Computed values

Mg$_2$Al$_2$Po$_5$ (P$\bar{3}$m1, #164) was studied in r2SCAN+SOC, where its r2SCAN E$_g$ w/ SOC equals 0.00 eV.
CsSr(N$_3$)$_3$ (C2/c, #15) was studied in r2SCAN+SOC, where its r2SCAN E$_g$ w/ SOC equals 4.24 eV.
C$_8$H$_{16}$N$_2$O$_2$S$_2$ (P2$_1$/c, #14) was studied in r2SCAN+SOC, where its r2SCAN E$_g$ w/ SOC equals 2.08 eV.
BaSrCu2S2F2 (P4mm) was studied in r2SCAN+SOC, where its r2SCAN E$_g$ w/ SOC equals 2.01 eV.
Within r2SCAN+SOC, PbHgBr$_4$ (C2/m, #12) is found to have a r2SCAN E$_g$ w/ SOC of 1.93 eV.
Within r2SCAN+SOC, Y$_2$PdTe$_3$ (Pnma, #62) is found to have a r2SCAN E$_g$ w/ SOC of 0.36 eV.
crocoite (PbCrO$_4$) was studied in r2SCAN+SOC, where its r2SCAN E$_g$ w/ SOC equals 1.99 eV. In experiments on PbCrO4 (P21/c), the band gap is 2.3 eV.
Within r2SCAN+SOC, W$_3$MoTe$_6$Se$_2$ (P$\bar{6}$m2, #187) is found to have a r2SCAN E$_g$ w/ SOC of 0.00 eV.